Crystal; Space group; Case; Functional; Remark; Result; measured
calcium cadmium nitride (Ca7Cd3N2); No. 65; -; DFT-r2SCAN; -; "Ca 3d partial density of states at the Fermi level per eV per Ca atom 0.26; Cd 4d partial density of states at the Fermi level per eV per Cd atom 0.003; N 2p partial density of states at the Fermi level per eV per N atom 0.066"; -
intermetallic Ta4Fe3; No. 191; -; DFT-r2SCAN; -; "unscreened Drude ħω_p 4.18 eV; smallest principal Drude plasma energy ħω_p 3.72 eV; lowest-energy plasmon 21.85 eV; fraction of incident sunlight absorbed by an opaque specimen 37 %; visible light transmittance of a 10 nm film 15 %; spectral width of the indefinite-permittivity range 0.00 eV"; -
LiNaK2TeSe; No. 24; -; PET-OMat-S (machine-learned potential); -; formation enthalpy -1.08 eV per atom; -
ScRh on a silicon(111) substrate; -; -; DFT-r2SCAN; -; interfacial energy 0.24 J/m2; -
CuHg2AlTe4; Pmn21; -3% uniaxial strain along [100]; evGW@r2SCAN; -; calculated energy gap 0.52 eV; -
yttrium fluoride (YF3); No. 176; Li interstitial defect (Li_i), in the growth environment that most promotes this defect; r2SCAN with HSE06 band edges; further charges may be stable; formation energy for E_F in the middle of the band gap -2.30 eV; -
BaCa2SeO6; R-3; +2% biaxial strain in the (0001) plane; DFT-HSE06; -; wavenumber of the lowest-lying optical phonon at the Brillouin zone centre (negative if imaginary) 90.36 cm⁻¹; -
Ag2AlF5; Cmcm; -; DFT-r2SCAN; -; "average Ag Bader charge 0.80 e; average Al Bader charge 2.64 e; average F Bader charge -0.85 e"; -
SiBCP; No. 156; -; DFT-HSE06; -; calculated energy gap 1.48 eV; -
RhTeS2; No. 166; -; DFT-r2SCAN; -; "volume-normalised absorption cross-section of a small spherical particle in water over 400–700 nm 16 μm²/μm³; volume-normalised absorption cross-section of a small spherical particle in water over 700–1350 nm 6.4 μm²/μm³"; -
Ta2Li16ON8; No. 148; electron transport; HSE06 with spin–orbit coupling; -; "thermoelectric power at 600 K and a carrier density of 1e+18 cm⁻³ -640 uV/K; thermoelectric power at 600 K and a carrier density of 1e+19 cm⁻³ -442 uV/K; thermoelectric power at 600 K and a carrier density of 1e+20 cm⁻³ -248 uV/K; thermoelectric power at 600 K and a carrier density of 1e+21 cm⁻³ -83 uV/K"; -
yttrium zirconium oxide (Y4Zr3O12); No. 2; -; DFT-r2SCAN; -; "crystallographic density D_x 5.41 g/cm3; energy above the lowest-energy combination of other phases -13 meV/atom; atomisation energy per atom 7.40 eV per atom"; -
CuSO4; Pban; -; r2SCAN+rVV10 shifted to the HSE06 gap; -; "a-axis refractive index at 589 nm 2.01; n (E ∥ b, λ = 589 nm) 1.71; RI at 589 nm (along c) 2.01"; "CuSO4 (Pnma): refractive index = 1.733 (at 589 nm, 298 K); CuSO4 (orthorhombic): refractive index = 1.739 (single value listed)"
Cs2LaPu3O12; C2/m; -; r2SCAN shifted to the HSE06 gap; -; "zero-frequency electronic refractive index 2.08; ε_∞ 4.31; refractive index at 589 nm 2.18; long-wavelength birefringence 0.079; optical birefringence at 589 nm 0.124; direct absorption onset at α = 1 μm⁻¹ 2.72 eV"; -
intermetallic Ca2Rh4Ga3Sn; No. 115; -; DFT-r2SCAN; -; "Ca 3d partial density of states at the Fermi level per eV per Ca atom 0.27; Rh 4d partial density of states at the Fermi level per eV per Rh atom 0.43; Ga 4s partial density of states at the Fermi level per eV per Ga atom 0.061; Ga 4p partial density of states at the Fermi level per eV per Ga atom 0.43; Sn 5s partial density of states at the Fermi level per eV per Sn atom 0.063; Sn 5p partial density of states at the Fermi level per eV per Sn atom 0.45"; -
Al(OH)3; P212121; -; DFT-r2SCAN; -; "energy above the convex hull 0.0 meV/atom; atomisation energy per atom 4.61 eV per atom; crystallographic density D_x 2.77 g/cm3"; "Al(OH)3 (P21/c): cohesive energy = 716.42 kcal/mol (enthalpy of atomisation at 298.15 K); Al(OH)3 (bayerite (β), monoclinic, P21/c): density = 2.53 g/cm³"
Se in place of Ge or Si at the interface of Ti5Si3(0001) on Si0.5Ge0.5(111); -; 0.63×10¹⁴ per cm²; DFT-r2SCAN; "another sort of site lies lower; an idealized interface; this method failed its lab check"; Schottky barrier height change for electrons relative to the clean interface -0.01 eV; -
CaLaRhGe2; C2/m; -; DFT-r2SCAN; -; "average QTAIM atomic volume of Ca 14.8 Å³; average QTAIM atomic volume of La 22.6 Å³; average QTAIM atomic volume of Rh 24.8 Å³; average QTAIM atomic volume of Ge 27.0 Å³"; -
intermetallic MnCo2Ga3; No. 123; -; r2SCAN+rVV10; -; net magnetic moment μ 0.43 μB per atom; -
cubic strontium titanate (110) with a cubic LaPb3(110) overlayer; -; -; r2SCAN+rVV10; this method failed a lab check: work of separation; W_sep 1.27 J/m2; -
Sr3Sb4S9; No. 33; -; r2SCAN+rVV10; -; "11 component of the elastic stiffness tensor in Voigt notation 71.7 GPa; 12 component of the elastic stiffness tensor in Voigt notation 30.0 GPa; 13 component of the elastic stiffness tensor in Voigt notation 28.3 GPa; 22 component of the elastic stiffness tensor in Voigt notation 57.6 GPa; 23 component of the elastic stiffness tensor in Voigt notation 17.8 GPa; 33 component of the elastic stiffness tensor in Voigt notation 55.9 GPa"; -
intermetallic La7Co2In2; No. 65; -; DFT-r2SCAN; -; net magnetic moment μ 0.00 μB per atom; -
β-GaO2H; No. 31; -; DFT-r2SCAN; -; bulk modulus K 153 GPa; -
Sr2TiO9P2; No. 9; Sr self-interstitial (Sr_i); r2SCAN with HSE06 band edges; further charges may be stable; "zero-phonon transition energy for hole capture by the q = +1 defect 3.16 eV; relaxation energy for hole capture in charge state +1 0.97 eV; mean phonon energy ħω for hole capture at q = +1 89 meV; lower-bound Huang-Rhys factor for capture of a hole by the defect with charge +1 10.9; classical energy barrier for hole capture by multiphonon emission at charge +1 1.22 eV; E_em (radiative h⁺ capture, initial charge +1) 2.18 eV"; -
intermetallic YNbSn; No. 129; -; DFT-r2SCAN; -; "volume-normalised absorption cross-section of a small spherical particle in water over 400–700 nm 14 μm²/μm³; volume-normalised absorption cross-section of a small spherical particle in water over 700–1350 nm 4.6 μm²/μm³"; -
palladium nickel tin germanide (Pd4Ni4Sn3Ge); No. 8; -; DFT-PBEsol; -; "mean density of states in a window of roughly ±0.4 eV centred on E_F 0.380 states/eV per atom; G_Hill 44.65 GPa; Young's modulus E in the Hill approximation 122.2 GPa; largest normal-mode wavenumber at the simulation cell's Brillouin-zone center 248.7 cm⁻¹; ΔH_mix relative to PdNiSn (P21/m) and PdNiGe (P21/m) 25.61 meV/atom; Poisson's ratio from the Hill-averaged bulk and shear moduli 0.368"; -
C8H11N9O5; P21/m; -; DFT-HSE06; -; "calculated E_g (direct) 3.01 eV; calculated band gap in the presence of spin-orbit coupling 2.98 eV"; -
NiPd2O6Se; No. 15; -; DFT-HSE06; -; calculated energy gap 1.00 eV; -
calcium copper oxide (CaCu2O2); No. 141; -; DFT-r2SCAN; -; "magnitude of the Cu quadrupole coupling constant 50.7 MHz; highest zero-field quadrupole resonance frequency of the Cu nuclei 26.3 MHz; O-site V_zz -2.86 ×10²¹ V/m²; asymmetry parameter η of the O EFG tensor 0.20; magnitude of the O quadrupole coupling constant 1.77 MHz; highest zero-field quadrupole resonance frequency of the O nuclei 0.527 MHz"; -
cubic vanadium dihydride (110) with a hexagonal tantalum disilicide (0001) overlayer; -; -; r2SCAN+rVV10; -; "W_sep 3.77 J/m2; d_min (film–substrate) 2.02 Å; work function difference (TaSi2 minus VH2) 0.404 eV"; -
VMnRuAl; P4mm; -; DFT-r2SCAN; -; "V local moment -1.39 μB; Mn local moment 3.15 μB; Ru local moment 0.26 μB; Al local moment -0.04 μB"; -
intermetallic Y3IrAl3Sn2; No. 189; -; DFT-r2SCAN; -; "average QTAIM atomic volume of Y 16.3 Å³; average QTAIM atomic volume of Ir 38.3 Å³; average QTAIM atomic volume of Al 12.3 Å³; average QTAIM atomic volume of Sn 36.0 Å³"; -